Computed values

Hf5Ti3Mo6 in Pm by GGA-PBEsol → density of states within about 0.4 eV of the Fermi energy 1.323 states/eV per atom
monoclinic AsSF in P2<sub>1</sub>/m, F vacancy, Δμ at the growth limit of lowest defect ΔH<sub>f</sub> by r²SCAN+rVV10 with HSE06 band edges (remark: further charges may be stable) → formation energy (charge +1, Fermi level at VBM) -0.38 eV, formation energy (charge 0, Fermi level at VBM) 0.85 eV, formation energy (charge -1, Fermi level at VBM) 3.15 eV
orthorhombic BaPd<sub>2</sub>In<sub>4</sub> in Pnma by r²SCAN → number of 5p electrons per indium atom in filled states 2.1, band center ε_5p − E<sub>F</sub> of occupied In states -2.87 eV
monoclinic La<sub>3</sub>AsNS in P2<sub>1</sub>/m by r²SCAN+rVV10 → interband part of Im ε(ω) at a photon energy of 3 eV 5.7, interband part of Im ε(ω) at a photon energy of 5 eV 7.4
CsMnIO6 in P312 by r²SCAN → number of 5p electrons per cesium atom in filled states 6.0, occupied Cs 5p band centre relative to the VBM -5.68 eV, number of 3d electrons per manganese atom in filled states 4.8, occupied Mn 3d band centre relative to the VBM -2.73 eV, number of 5p electrons per iodine atom in filled states 1.4, occupied I 5p band centre relative to the VBM -6.13 eV
rhombohedral Ba<sub>2</sub>LaSbO<sub>6</sub> in R-3, Y on the Ba site by HSE → transition level ε(+1/−1) measured from the VBM 4.27 eV, transition level ε(+1/−1) measured down from the CBM 1.59 eV
triclinic Mn<sub>3</sub>Cr<sub>2</sub>V(PO<sub>4</sub>)<sub>6</sub> in P1 by r²SCAN+U → energy above the hull (EAH) 90 meV atom⁻¹, mass density 3.49 g/cm^3
LaAcI5 in P21/m by r²SCAN+rVV10 → number of 5p electrons per iodine atom in filled states 5.2, occupied I 5p band centre relative to the VBM -3.72 eV
orthorhombic-I ZrO<sub>2</sub>, 300 K by r²SCAN → cutoff frequency for 50% of the phonon heat transport 96 cm⁻¹, cutoff frequency for 90% of the phonon heat transport 307 cm⁻¹
triclinic SrZnV(PO<sub>4</sub>)<sub>2</sub> in P-1 by r²SCAN+U → computed smallest direct band-gap energy E<sub>g</sub>,dir 2.35 eV
tetragonal BaPt<sub>2</sub>As in I-42d, -2% [110] uniaxial strain by PET-OMat-S (machine-learned potential) → mean atomic volume 28.5 Å3/atom
orthorhombic La<sub>4</sub>NiAu<sub>3</sub> in Pmm2 by r²SCAN → interband part of Im ε(ω) at a photon energy of 0.5 eV 68, interband part of Im ε(ω) at a photon energy of 0.75 eV 40, interband part of Im ε(ω) at a photon energy of 1 eV 29, interband part of Im ε(ω) at a photon energy of 1.25 eV 25, interband part of Im ε(ω) at a photon energy of 1.5 eV 21, interband part of Im ε(ω) at a photon energy of 2 eV 13
orthorhombic PbNi(SeO<sub>3</sub>)<sub>2</sub> in Pnma by r²SCAN+U → net spin moment 0.00 μB per atom
wurtzite LaN in P6<sub>3</sub>mc by r²SCAN → powder SHG coefficient 16.9 pm/V, largest second-harmonic generation d coefficient for all-parallel polarisations 34.7 pm/V, Miller's rule coefficient Δ 0.099 pm/V
triclinic Li<sub>2</sub>Sr<sub>6</sub>Cr<sub>2</sub>ON<sub>8</sub> in P-1, electrons in the conduction band by HSE06 with spin–orbit coupling → thermopower S with 1e+18 carriers/cm³ at 300 K -600 μV/K, thermopower S with 1e+19 carriers/cm³ at 300 K -402 μV/K, thermopower S with 1e+20 carriers/cm³ at 300 K -212 μV/K, thermopower S with 1e+21 carriers/cm³ at 300 K -81 μV/K
monoclinic Ta<sub>6</sub>OsRu in C2/m by GGA-PBEsol → density of states within about 0.4 eV of the Fermi energy 0.545 states/eV per atom